Simulation summary

formula & symmetry & case & method & result \\
\hline
Pb3SrSe4 & Pm-3m, cubic & - & DFT (PBEsol) & mean linear thermal expansion coefficient at 300 K 21.00 10⁻⁶/K; mean Grüneisen parameter at 300 K 2.272; heat capacity at constant pressure at 300 K 204.40 J/(mol K); entropy at 298.15 K 390.48 J/(mol K) \\
KCu2Se2 & I4/mmm & - & PET-OMAD-S (machine-learned potential) & lowest optical phonon at the zone centre (negative if imaginary) 85.24 cm⁻¹; mean linear thermal expansion coefficient at 300 K 28.14 10⁻⁶/K; mean Grüneisen parameter at 300 K 1.622; heat capacity at constant pressure at 300 K 125.55 J/(mol K); entropy at 298.15 K 203.80 J/(mol K) \\
Ti2Sn & P63/mmc & - & DFT (PBEsol) & entropy at 298.15 K 95.34 J/(mol K) \\
Zn7BaS8 & P-4m2, tetragonal & - & r2SCAN, harmonic & ratio of the lowest phonon gap's upper edge to its lower (1 if there is no gap) by r2SCAN 1; zero-point energy by r2SCAN 37.5 meV per atom; vibrational entropy at 298 K by r2SCAN 494 J/(mol K) \\
Hf2Zr3Rh3N & P63/mcm & - & a learned potential, quasi-harmonic to first order, at constant pressure, on a structure that the potential relaxed and DFT didn't & heat capacity at constant pressure at 300 K by a learned potential 211.5 J/(mol K) \\
ilmenite NaSbO3 & R-3, rhombohedral & - & PET-OMAD-S (machine-learned potential) & lowest optical phonon at the zone centre (negative if imaginary) 145.7 cm⁻¹; mean linear thermal expansion coefficient at 300 K 15.12 10⁻⁶/K; mean Grüneisen parameter at 300 K 1.215; heat capacity at constant pressure at 300 K 98.55 J/(mol K); entropy at 298.15 K 100.70 J/(mol K) \\
Ni6MnGe4Si2 & P6/mmm, hexagonal & - & PET-OMat, harmonic, at constant volume, on a structure that the potential relaxed and DFT didn't & harmonic heat capacity at 298 K by a learned potential 300 J/(mol K) \\
TaH2 & P63mc & element: H & PBEsol, harmonic & ratio of the lowest phonon gap's upper edge to its lower (1 if there is no gap) by PBEsol 3.53; zero-point energy by PBEsol 162.0 meV per atom; vibrational entropy at 298 K by PBEsol 40.8 J/(mol K); harmonic heat capacity at 298 K by PBEsol 30.6 J/(mol K); mean frequency of H's vibrations by PBEsol 1240 cm⁻¹; root-mean-square displacement of H along one axis at 298 K by PBEsol 0.132 Å \\
NiPd4In5 & P4/mmm & - & PET-OMat, by thermodynamic integration & melting point by a universal potential 810 K; heat of fusion by a universal potential 94 kJ/mol; change of volume on melting by a universal potential 7.9 % \\
ReSbO6 & Ima2, orthorhombic & - & PET-OMAD, quasi-harmonic to first order, at constant pressure (on a structure that the potential relaxed and DFT didn't) & heat capacity at constant pressure at 300 K by a learned potential 145.6 J/(mol K) \\
ordered Zn0.5Cd0.5Te & P-4m2, tetragonal & - & DFT (LDA) & mean linear thermal expansion coefficient at 300 K 6.270 10⁻⁶/K; mean Grüneisen parameter at 300 K 0.712; heat capacity at constant pressure at 300 K 48.50 J/(mol K); entropy at 298.15 K 86.68 J/(mol K) \\
ZnHf6Sb2 & P-62m, hexagonal & element: Sb & PBEsol, harmonic & ratio of the lowest phonon gap's upper edge to its lower (1 if there is no gap) by PBEsol 1.1; zero-point energy by PBEsol 24.7 meV per atom; vibrational entropy at 298 K by PBEsol 345.6 J/(mol K); mean frequency of Sb's vibrations by PBEsol 150 cm⁻¹; mean force constant of Sb by PBEsol 175 N/m; root-mean-square displacement of Sb along one axis at 0 K by PBEsol 0.0324 Å \\